Within r2SCAN meta-GGA, Al3In4P4Sb3 (R3m) is found to have a formation energy from the elements of -0.33 eV atom⁻¹.

Within GGA-PBEsol, CdHfF6 (Fm-3m) is found to have a formation energy from the elements of -3.21 eV atom⁻¹.

Within r²SCAN+SOC, the (100) surface of Ir5Rh4 (I4/mmm) (4.0 Å film) is found to have a theoretical energy gap of 0.00 eV.

Ga3Au4MgBa2 (P-4m2) was studied in r2SCAN meta-GGA, where its volume-normalized absorption cross section of a small nanosphere in water (400–700 nm) equals 23 μm²/μm³ and its volume-normalized absorption cross section of a small nanosphere in water (700–1350 nm) equals 5.2 μm²/μm³.

Within r2SCAN meta-GGA, V6Mo5Ge (Immm) (remark: metallic, and in good metals electrons carry most of the heat) is found to have a Pugh's ductility index (B/G) of 2.74, a longitudinal sound velocity of 6.35 km/s, a transverse sound velocity of 3.14 km/s, a Debye velocity of 3.53 km/s, a Debye temperature T_D of 434 K and a κ_ph,min of 1.2 W/(m K).

Within G0W0 with spin-orbit coupling, MgGa2GeN4 (Pmn21) is found to have a theoretical energy gap of 3.99 eV.

Within r2SCAN meta-GGA, AlNiCu2 (Pmmn) is found to have a cell volume per atom of 11.6 A^3/atom.

Within r²SCAN+rVV10 shifted to the HSE06 gap, TiHgK2S4 (I-4) is found to have a theoretical energy difference ΔE (absorption onset minus band gap) of 0.05 eV, a lowest photon energy with direct absorption coefficient α_dir ≥ 10 μm⁻¹ of 2.57 eV, an α_dir(589 nm) of 3.0 per μm and a η_max of an ideal 0.5 μm thick solar cell (direct transitions only) of 20.4 %.